Computed values

crystal  space group  case  functional  remark  result
Sr2Pt6BSb  R-3m  Al substituting for B, 1 in 4  BEEF-vdW  -  DOS within ~0.4 eV of E_F 0.432 states/eV per atom
Ba2AuSb  P4/mmm  -  PBEsol  -  C13 27.15 GPa; C33 58.95 GPa; C44 19.71 GPa; ħω_p (directional average) 2.752 eV; ω_p (basal plane) 1.882 eV; ω_p ∥ c 3.954 eV
RuS3O9  Cc  -  r²SCAN  -  mean net atomic charge of Ru from Bader analysis 1.56 e; mean net atomic charge of S from Bader analysis 3.37 e; mean net atomic charge of O from Bader analysis -1.30 e
AlB3N2As2  Cmm2  -  r²SCAN  -  enthalpy of formation 0.00 eV per atom
Cu2HgSiTe3S  Cm  sulfur vacancy defect (VS), at the chemical potential limit most favorable to the defect  r²SCAN+rVV10 with HSE06 band edges  -  defect formation energy ΔH_D,q (q = 0, E_F = E_V) 1.05 eV; defect formation energy ΔH_D,q (q = -1, E_F = E_V) 1.88 eV; defect formation energy ΔH_D,q (q = -2, E_F = E_V) 2.72 eV
SrZnSn  P63/mmc  -  r²SCAN  without LO-TO splitting  maximum zone-center phonon frequency (no LO-TO splitting) 193 cm^-1
PdSi2  I4/mmm  -  RPA@r²SCAN  -  enthalpy of formation 0.14 eV per atom
La2Ni4In3  Cmce  -  r²SCAN  -  electric field gradient (EFG) V_zz at lanthanum nuclei -8.62 ×10²¹ V/m²; quadrupole asymmetry parameter for lanthanum 0.54; magnitude of the La quadrupole coupling constant 42.9 MHz; highest-frequency La NQR line 8.93 MHz
Pb4CdS5  I4  substitutional silver on the cadmium site (AgCd), 1 out of 4  r²SCAN  -  unit-cell parameter a 9.244 Å; c-axis lattice parameter 5.925 Å; average distance from the dopant site to its 5 nearest neighbors 2.852 Å; atomic volume change ΔΩ/Ω_0 -1.161 %
La3InO6  R-3  -  HSE06  -  calculated VBM–CBM gap 4.97 eV
SrCa2Zn3  P4/mmm  -  r²SCAN  -  interband ε_2 at 0.5 eV 64; interband ε_2 at 0.75 eV 24; interband ε_2 at 1 eV 12; interband ε_2 at 1.25 eV 7.2; interband ε_2 at 1.5 eV 5.8; interband ε_2 at 2 eV 11
Nb4GaAlC2  P-6m2  -  r²SCAN  -  avg. Im ε_inter for λ from 800 to 2500 nm 22
La6CoRh2Pd  R3  -  r²SCAN  -  electric field gradient (EFG) V_zz at cobalt nuclei -2.10 ×10²¹ V/m²; quadrupole asymmetry parameter for cobalt 0.00; magnitude of the Co quadrupole coupling constant 21.4 MHz; highest-frequency Co NQR line 4.58 MHz; electric field gradient (EFG) V_zz at palladium nuclei -6.43 ×10²¹ V/m²; quadrupole asymmetry parameter for palladium 0.00
YNi on a Si(001) substrate  -  -  r²SCAN with HSE06 band edges  this method failed its lab check  electron injection barrier 0.26 eV; hole injection barrier 0.86 eV
Nb2Rh3Zn  P4/mmm  -  r²SCAN+SOC  -  DOS within ~0.2 eV of E_F 0.773 states/eV per atom
8H-ZnS  -  substitutional fluorine on the sulfur site (FS), 2b position, fractional coordinates 1/3, 2/3, 0.84  HSE06  -  transition level (1+/1−) above E_v 2.64 eV; transition level (1+/1−) below E_c 0.75 eV
Sr2Ag4GaSn3  P-4m2  -  r²SCAN  -  interband ε_2 at 0.5 eV 60; interband ε_2 at 0.75 eV 39; interband ε_2 at 1 eV 24; interband ε_2 at 1.25 eV 23; interband ε_2 at 1.5 eV 15; interband ε_2 at 2 eV 7.1
2H-LiNbS2  -  holes  HSE06+SOC  -  peak τ-scaled power factor σS²/τ at 300 K under the constraint abs(S) ≥ 100 μV K⁻¹ 2.9 ×10¹⁰ W/(m K² s); peak τ-scaled power factor σS²/τ at 600 K under the constraint abs(S) ≥ 100 μV K⁻¹ 9.2 ×10¹⁰ W/(m K² s)
Sr2Mn3(HPO4)2(PO4)2  P21/c  (100) surface plane, top layer O, then Sr, from the bulk band edges  r²SCAN+U  -  surface electron affinity (EA) 1.31 eV
NpNb2O8  C2/m  -  r²SCAN  -  effective mass of holes in the b direction 15 m_e
ZrPt5Sb  P4/mmm  -  r²SCAN  -  zirconium 4d occupation number per atom 2.9; Zr 4d-band center vs. E_F (occupied states) -4.19 eV; platinum 5d occupation number per atom 9.0; Pt 5d-band center vs. E_F (occupied states) -3.89 eV; antimony 5s occupation number per atom 1.6; Sb 5s-band center vs. E_F (occupied states) -10.68 eV
monoclinic Cu2SnS3  -  -  r²SCAN  -  S 3p-band center vs. E_F (occupied states) -4.53 eV
PbFCl-type NdOCl  -  chlorine self-interstitial (Cl_i), at the chemical potential limit most favorable to the defect  r²SCAN with HSE06 band edges  -  defect formation energy ΔH_D,q (q = +1, E_F = E_V) 2.65 eV; defect formation energy ΔH_D,q (q = 0, E_F = E_V) 4.46 eV; defect formation energy ΔH_D,q (q = -1, E_F = E_V) 5.83 eV
Mo2Pt3Ni  P-6m2  -  PET-OMat-S (machine-learned potential)  -  lowest zone-center optical phonon frequency (negative if imaginary) 53.25 cm^-1
TiTa2Rh9  P4/mmm  -  r²SCAN  -  partial DOS of Ti 3d states at E_F per eV and Ti atom 0.34; partial DOS of Ta 5d states at E_F per eV and Ta atom 0.25; partial DOS of Rh 4d states at E_F per eV and Rh atom 0.50
C8H6CuN8  C2/c  -  r²SCAN+rVV10  -  E_hull 328 meV per atom; cohesive energy per atom 4.96 eV per atom; ρ_calc 1.66 g cm⁻³
Ti5O  C2/c  -  r²SCAN  -  avg. Im ε_inter for λ from 800 to 2500 nm 37
Tl3Ca2CeSe6  C2/m  -  r²SCAN+rVV10  -  wavelength of the reflectance dip 480 nm; minimum reflectance of the dip 19 %
Ti2TaMoNb2C6  C2  -1% biaxial strain in the (001) plane  HSE06  -  volume per atom 10.4 A^3/atom
MgMoO4  C2/c  -  HSE06  -  average electron effective mass 2.31 m_e
L12 Cu3Au  Pm-3m  at 300 K  r²SCAN  -  frequency below which phonons contribute 50% of κ_L 57 cm^-1; frequency below which phonons contribute 90% of κ_L 132 cm^-1
Mn3F8·12H2O  P-1  -  r²SCAN+U+rVV10  -  G-modulus 10.8 GPa; modulus of elasticity in tension 28.9 GPa; Poisson's ratio σ 0.34; ρ_calc 2.16 g cm⁻³; bulk modulus 27.3 GPa; elastic anisotropy (universal index) 1.1